Computed values

When Hf2Zr2N3 (space group C2/m) (compare: mixture) is calculated with BEEF-vdW, the BEEF-vdW formation energy is -1.444 eV/atom, the formation energy uncertainty from the BEEF-vdW ensemble is 0.197 eV/atom, the spread in the energy relative to the mixture of competing phases is 12 meV per atom and the ensemble fraction with E < E(competing-phase mixture) is 5 %. When Sc3ZrN (space group P63/mmc) (compare: mixture) is calculated with BEEF-vdW, the BEEF-vdW formation energy is -0.755 eV/atom, the formation energy uncertainty from the BEEF-vdW ensemble is 0.107 eV/atom, the spread in the energy relative to the mixture of competing phases is 9 meV per atom and the ensemble fraction with E < E(competing-phase mixture) is 8 %.